compound	symmetry	theory	result
BiVSiO6	P1	r2SCAN+rVV10	cell volume V (72 atoms) 913.0 Å³; volume per atom 12.68 Å³
Y2W3O12	P42/ncm	r2SCAN0	cell volume V 1110 Å³; number of formula units Z 4
Ti4In3B2	Cmmm	r²SCAN	cell volume V 281.7 Å³; number of atoms in the cell 18
Sc2HfIn	P4/mmm	HSE12s	cell volume V 92.56 Å³; number of atoms in the cell 4
Mg8Si3Ge	Pm-3m	LDA	cell volume V 250.9 Å³; number of formula units Z 1
Y5Pd14	P4/m	r²SCAN	cell volume V 339.5 Å³; number of formula units Z 1
AuSb8	P-3m1	r²SCAN	cell volume V (Z = 1) 265.7 Å³
BeZnTe2	Pm	PBEsol	cell volume V (Z = 4) 398.1 Å³